SrAl2Ge2 in I4/mmm; r2SCAN; magnetic moment 0.00 μB/formula unit
Na6VI8 in Fm-3m; r2SCAN+rVV10 (remark: the magnetic order is undecided); net moment 0.00 μB per formula unit
AgInV2O6 in P4/mmm; PBE (remark: doubtful; another spin order may be lower); total magnetic moment 0.86 μB per formula unit
Bi1 O6 Ru1 Tc1 in R3; r2SCAN; magnetic moment 0.00 μB/formula unit
PbFCl-type LaSeF in P4/nmm; r2SCAN; magnetic moment per formula unit 0.00 μB
CuSCN in P63mc; HSE06; magnetic moment per formula unit 0.00 μB
Co5 Ir4 Ni1 in P-6m2; PBEsol (remark: another spin order may be lower); total magnetic moment per formula unit 9.04 μB
Nb3 O6 Tm1 in P6322; r2SCAN (remark: 4f moments left out); magnetic moment 0.00 μB per formula unit
TlInGe4Se6S4 in I-4; r2SCAN+rVV10; net magnetic moment 0.00 μB per formula unit
Co1 Cu1 Mg2 O6 in R3; r2SCAN (remark: another spin order may be lower); magnetic moment per formula unit 4.00 μB
Au9 Fe1 Zn2 in P4/mmm; MS-B86bl (remark: another spin order may be lower); net magnetic moment 3.29 μB/formula unit
Al1 Au1 V1 in P4/nmm; r2SCAN; net moment 0.00 μB per formula unit
Mg2Au in Pnma; PBE; total magnetic moment 0.00 μB/formula unit
Ag1 Cu2 Ni1 in R-3m; rSCAN; total spin moment 0.29 μB per formula unit
Cu1 I16 K7 Pb4 in Pm; HSEsol; magnetic moment per formula unit 0.00 μB
Sb10 Se3 in R-3m; r2SCAN+D4; total spin moment per formula unit 0.00 μB
Cs1 In5 S8 in C2/m; r2SCAN; total spin moment 0.00 μB per formula unit
Zr2CO2 in R-3m; r2SCAN+rVV10; magnetic moment 0.00 μB/formula unit
Na1 O6 V2 Y1 in Pmn21; r2SCAN; net magnetic moment 0.00 μB per formula unit
CuC2N2O2 in P-1; rVV10 (remark: not the ground state); total spin moment per formula unit 0.99 μB
Na1 Sb3 Zn4 in P63/mmc; r2SCAN+rVV10; net moment 0.00 μB per formula unit
Fe4B in P21/c; r2SCAN; total spin moment per formula unit 10.01 μB
AcMgIn2 in Pnma; r2SCAN; net magnetic moment per formula unit 0.00 μB
Be4 S5 Zn1 in Imm2; r2SCAN; net moment 0.00 μB per formula unit
FeCo2Ni9 in P4/mmm; PBEsol; total spin moment 11.40 μB per formula unit
C1 K1 O5 Pu1 in P63/mmc; r2SCAN; magnetic moment 0.00 μB/formula unit
Cr3 Hf3 N8 Nb2 in Pm; HSE06 (remark: another spin order may be lower); magnetic moment per formula unit 7.01 μB
Sr3(AsO4)2 in R-3m; r2SCAN+rVV10; net magnetic moment 0.00 μB per formula unit
Bi1 O6 Ru1 Sr2 in Fm-3m; RPBE (remark: not the ground state); total spin moment 3.00 μB per formula unit
B1 C1 Th1 in Cmcm; PBE; magnetic moment per formula unit 0.00 μB
Ca1 Ge16 O48 Sr15 in Fm-3m; r2SCANh; magnetic moment 0.00 μB per formula unit
NaLa2Lu3 in P-3m1; PBEsol; net moment 0.00 μB per formula unit